Calculated properties

* monoclinic TaCoIrAl5 (#3), ordered, space group Pmm2: r2SCAN average volume per atom 14.3 Å³/atom
* orthorhombic MoCo2Ru (#25): r2SCAN density of electronic states at εF 0.77 per eV per atom
* monoclinic KCl2 (#12): HSE06 formation energy from the elements -1.40 eV atom⁻¹
* orthorhombic Ca3LaTe4 (#65): r2SCAN+rVV10 Ca 3d partial density of states at the Fermi level per eV per Ca atom 0.26, La 5d partial density of states at the Fermi level per eV per La atom 1.11, La 4f partial density of states at the Fermi level per eV per La atom 0.14, Te 5s partial density of states at the Fermi level per eV per Te atom 0.002, Te 5p partial density of states at the Fermi level per eV per Te atom 0.037
* tetragonal Hg4CdF12 (#139): r2SCAN wavelength at the reflectance minimum 650 nm, reflectivity at the dip wavelength 4 %
* CoBC amorphous alloy (atomic ratio Co:B:C = 74:19:7): r2SCAN (remark: a learned potential made the glass; this method failed its lab check) vibrational contribution to the thermal conductivity at 300 K 0.88 W/m-K
* BaPt5 (P6/mmm): PBEsol+SOC plasma frequency along the a axis 3.5 eV, c-axis plasma frequency 4.0 eV
* Ag2SiSe3 (P21/c): r2SCAN with HSE06 band edges p-type doping limit above the VBM 0.16 eV, n-type doping limit below the CBM 0.60 eV
* chalcopyrite ZnSnAs2 (I-42d), (110) surface: the study of adsorption in HSE06 (starting from r2SCAN+rVV10's structures) DFT-HSE06 adsorption energy of atomic oxygen 1.34 eV, DFT-HSE06 adsorption energy of atomic sulfur 0.17 eV, E_ads(O) − E_ads(S) (HSE06) 1.18 eV
* cassiterite (tin dioxide), V_{O}–Al_{Sn} pair: r2SCAN (remark: at or just beyond a band edge in HSE06) charge-state transition level (+1/0) referenced to the VBM 1.89 eV
* monoclinic VMoO2 (#7): r2SCAN+U rms vibrational amplitude of V in the a direction at 298 K 0.070 angstrom, u_rms(V) along b at 298 K 0.063 angstrom, rms vibrational amplitude of vanadium in the c direction at 298 K 0.061 angstrom, rms vibrational amplitude of Mo in the a direction at 298 K 0.068 angstrom, u_rms(Mo) along b at 298 K 0.079 angstrom, rms vibrational amplitude of molybdenum in the c direction at 298 K 0.072 angstrom
* NaSi (C2/c), at 300 K: r2SCAN 100 × F_cubic/F_harmonic at classical thermal displacements 23, percent of heat-carrying phonon scattering due to four-phonon processes 22, percentage of κ_lat carried by phonon coherences 45
* tetragonal Cd2SeTe (#122): LDA average volume per atom 30.4 Å³/atom
* tetragonal KCrBrCl2 (#123): r2SCAN+U+rVV10 μ_Cr 3.54 μ_B
* MoO (I4/mmm): r2SCAN formation energy from the elements -1.28 eV atom⁻¹
* CuIn0.5Al0.5S2 (#122), random substitutional alloy: r2SCAN average volume per atom 19.7 Å³/atom
* rhombohedral Ba2AcNbO6 (#148): r2SCAN main component Vzz of the EFG tensor at Nb 0.39 ×10²¹ V/m², asymmetry parameter η of the Nb EFG tensor 0.00, Nb quadrupolar coupling constant CQ (absolute value) 3.03 MHz, highest NQR transition frequency for Nb 0.504 MHz, main component Vzz of the EFG tensor at O -1.52 ×10²¹ V/m², asymmetry parameter η of the O EFG tensor 0.86
* hexagonal Ti2RhPtGa2 (#187), +2.4% (0001) biaxial strain, out-of-plane dimension fixed: SevenNet-l3i5 (machine-learned potential) strain energy 21.72 meV atom⁻¹, mean in-plane stress σ∥ (positive = tensile) 8.826 GPa
* hexagonal La3WO6Cl3 (#176): r2SCAN mh* (ab plane) 15 mₑ, hole eff. mass (c direction) 0.96 mₑ
* Mg6In5Ga (Cmmm): r2SCAN unscreened plasma frequency 8.74 eV, Fermi-surface rms average of vF 13.3 ×10⁵ m/s, product of electrical resistivity ρ and carrier mean free path λ 9.06 ×10⁻¹⁶ Ω m², minimum plasma energy ħω_p 8.38 eV, maximum plasma frequency 8.94 eV, ρλ product along the best axis 8.76 ×10⁻¹⁶ Ω m²
* monoclinic Cs3Nd(PO4)2(100) slab (#11): r2SCAN surface energy σ 0.29 J/m^2
* a-Al–Sc–Si–O (22.3 at.% Al, 8.5 at.% Sc, 7.7 at.% Si and 61.5 at.% O): r2SCAN+rVV10 (remark: a learned potential made the glass; this method failed its lab check; its conductivities tend to be low) thermal conductivity at 300 K from Allen-Feldman theory 1.21 W/m-K, thermal diffusivity α at 300 K 0.526 mm²/s
* triclinic KLiI2Br6 (#1): r2SCAN+rVV10 Li quadrupolar coupling constant CQ (absolute value) 0.089 MHz, highest NQR transition frequency for Li 0.046 MHz
* tetragonal AlCrSbO6 (#102), temperature: 600 K: r2SCAN+U cutoff frequency for 50% of the phonon heat transport 100 cm^-1, cutoff frequency for 90% of the phonon heat transport 315 cm^-1
* trigonal LaMg2MnH8 (#164): r2SCAN shifted to the HSE06 gap n∞ 2.35, ion-clamped dielectric constant 5.53, 589 nm refractive index 2.53, long-wavelength Δn 0.245, Δn at 589 nm 0.323, direct absorption onset at α = 1 μm⁻¹ 2.76 eV
* trigonal HfTi4S10 (#164): r2SCAN+D3(BJ) lattice parameter along the a axis 3.454 angstrom, unit-cell parameter c 28.57 angstrom, mass per unit volume 3.884 g/cm^3, average distance from each atom to its closest neighbor 2.442 angstrom, distance from hafnium to the closest atom in its first coordination shell 2.498 angstrom, longest Hf bond length in the first coordination shell 2.498 angstrom
* tetragonal TiAu2Zn (#123), in the ScAu2Zn lattice: LDA+SOC average DOS within approximately ±0.2 eV of the Fermi level 0.854 states/eV per atom, maximum local spin moment 0.514 μ_B, highest atom-resolved orbital moment mL in absolute value 0.042 μ_B
* monoclinic Pb2YSbO6 (#12): r2SCAN number of electrons in occupied 6s states per Pb atom 1.9, lead 6s band centre (filled states only, valence band top at zero) -5.70 eV, number of electrons in occupied 6p states per Pb atom 0.9, lead 6p band centre (filled states only, valence band top at zero) -2.88 eV, number of electrons in occupied 4d states per Y atom 1.3, yttrium 4d band centre (filled states only, valence band top at zero) -3.42 eV
* cubic Ca6ZrS8 (#225): r2SCAN elastic modulus c11 117 GPa, elastic modulus c12 23.4 GPa, elastic modulus c44 32.2 GPa
* tetragonal BPSe4 (#82): r2SCAN powder SHG coefficient 41.6 pm/V, largest nonlinear optical coefficient d with fundamental and second harmonic polarised in the same direction 56.8 pm/V, Miller's rule coefficient Δ 0.191 pm/V
* rhombohedral BaMg(CO3)2 (barium magnesium carbonate) (#148): r2SCAN valence-band separation Ev1 − Ev2 0.13 eV
* monoclinic LaAlGe2O7 (#14): r2SCAN NN Ge–O separation 1.71 angstrom, NN Al–O separation 1.79 angstrom, NN La–O separation 2.39 angstrom